Calculated properties

Within AM05, LiYNiSi [F-43m] (fixed LiYPdSi cell) is found to have a magnetic moment of 0.00 μ_B/atom.
LiUO3 [R-3c] was studied in HSE06 hybrid DFT, where its magnetic moment equals 0.20 μ_B/atom.